DFT-r2SCAN gives SrCu2O3 (Cmmm) a cell volume V of 159.1 Å³, a number of atoms in the cell of 12 and a volume per atom of 13.26 Å³.

SevenNet-0 (machine-learned potential) predicts that In2GeSiO7 (Pm) has a cell volume V of 279.4 Å³, a number of atoms in the cell of 22 and a volume per atom of 12.70 Å³.

MACE-MPA-0 (machine-learned potential) gives CuAuAgIn (F-43m) a volume of the conventional unit cell of 279.2 Å³ and a number of atoms in the cell of 16.

DFT-r2SCAN gives SrMgPdSn2 (I-4m2) a unit cell volume of 250.3 Å³ and a number of formula units Z of 2.